DFT results

PBEsol+DMFT predicts that Co₄PdPt (F-43m) has a Sommerfeld coefficient γ of 174.60 mJ/(mol K²). DFT (r2SCAN) gives Rh₅ScY₄ (P4/mmm) a convex hull distance ΔE_hull of 18 meV atom⁻¹, an atomization energy per atom of 5.67 eV atom⁻¹, a D(EF) of 0.41 per eV per atom, a band value of the electronic specific heat coefficient of 9.7 mJ/(mol K²) and a calculated density of 7.90 g/cm3. DFT (r2SCAN) gives Ag3TiF7 (R3m) a Cv (T = 50 K) of 74 J/(mol K), a Cv (T = 100 K) of 138 J/(mol K), a Cv (T = 200 K) of 209 J/(mol K), a Cv (T = 298 K) of 240 J/(mol K), a Cv (T = 600 K) of 264 J/(mol K) and a Cv (T = 1000 K) of 271 J/(mol K). PBEsol+DMFT gives RhPt8 (I4/mmm) (+1.5% uniaxial strain along [001]) a Sommerfeld coefficient γ of 49.662 mJ/(mol K²). r²SCAN+rVV10 gives CoK₂Se₂ (Ibam) a lattice vibrational entropy at 50 K of 29.5 J/(mol K), a lattice vibrational entropy at 100 K of 81.0 J/(mol K), a lattice vibrational entropy at 200 K of 154.5 J/(mol K), a lattice vibrational entropy at 298 K of 201.5 J/(mol K), a lattice vibrational entropy at 600 K of 287.0 J/(mol K) and a lattice vibrational entropy at 1000 K of 350.5 J/(mol K). PBEsol+DMFT gives GaFe₂C (P-6m2) (under biaxial strain of -3% in the (10-10) plane) a Sommerfeld coefficient γ of 27.612 mJ/(mol K²). a learned potential, harmonic, at constant volume, without any electrons' part, on a structure that the potential relaxed and DFT didn't gives Y₃Si₆N₁₁ (P4bm) a harmonic vibrational heat capacity at T = 298 K using a machine-learning force field (MLFF) of 302 J/(mol K). DFT (r2SCAN) gives Ir₃YRa₄O₁₂ (R-3m) a convex hull distance ΔE_hull of 0.0 meV atom⁻¹, an atomization energy per atom of 5.46 eV atom⁻¹, a D(EF) of 0.37 per eV per atom, a band value of the electronic specific heat coefficient of 17.4 mJ/(mol K²), a calculated density of 9.64 g/cm3 and a ΔEf with SOC of -2.201 eV atom⁻¹.